DFT results

Crystal, Symmetry, Method, Result
K2LiEuCl6, Fm-3m, r2SCAN+rVV10, "band centre from the valence band top (filled shells, Cl 3p) -1.37 eV"
Rb3PbSn2Cl9, P-3m1, r2SCAN+rVV10, "band centre from the valence band top (filled shells, Sn 5s) -5.83 eV; electrons per atom (filled shells, Sn 5p) 1.4; electrons per atom (filled shells, Cl 3p) 5.6; band centre from the valence band top (filled shells, Cl 3p) -4.09 eV"
BiAuS2, Cm, r2SCAN+rVV10, "band centre from the valence band top (filled shells, S 3p) -2.80 eV"
TlCdI3 (thallium cadmium triiodide), "Pnma, no. 62", r2SCAN+rVV10, "band centre from the valence band top (filled shells, I 5p) -1.59 eV"
AlBi2K3, "Ibam, no. 72", r2SCAN+rVV10, "band centre from the valence band top (filled shells, Bi 6p) -1.22 eV"
CuS3SbSr, "Pbam, no. 55", r²SCAN, "band centre from the valence band top (filled shells, S 3p) -3.21 eV"
BrCl2In, "P-1, no. 2", r2SCAN+rVV10, "band centre from the valence band top (filled shells, Cl 3p) -1.58 eV"
InIrSe3, R-3, r²SCAN, "band centre from the valence band top (filled shells, Se 4p) -3.46 eV"
BaS3Te, "Pnma, no. 62", r2SCAN+rVV10, "band centre from the valence band top (filled shells, S 3p) -1.95 eV"
I2Pb2Te, "P-3m1, no. 164", r2SCAN+rVV10, "band centre from the valence band top (filled shells, Te 5p) -1.64 eV; electrons per atom (filled shells, I 5p) 5.2; band centre from the valence band top (filled shells, I 5p) -1.98 eV"
Ag2NbRbSe4, "Ama2, no. 40", r2SCAN+rVV10, "band centre from the valence band top (filled shells, Se 4p) -2.47 eV"
Cl6KMn2Tl, "C2/c, no. 15", r2SCAN+U+rVV10, "band centre from the valence band top (filled shells, Mn 3d) -2.42 eV; electrons per atom (filled shells, Cl 3p) 5.6; band centre from the valence band top (filled shells, Cl 3p) -1.78 eV"
As3RbSn3, "Pnma, no. 62", r2SCAN+rVV10, "band centre from the valence band top (filled shells, As 4s) -10.69 eV; electrons per atom (filled shells, As 4p) 3.7; band centre from the valence band top (filled shells, As 4p) -2.85 eV"
Cl4CsPdTl, "Pmmm, no. 47", r2SCAN+rVV10, "band centre from the valence band top (filled shells, Pd 4d) -1.59 eV; electrons per atom (filled shells, Cl 3p) 5.5; band centre from the valence band top (filled shells, Cl 3p) -2.35 eV"
In2VBr4, Pbam, r2SCAN+U+rVV10, "band centre from the valence band top (filled shells, Br 4p) -3.49 eV"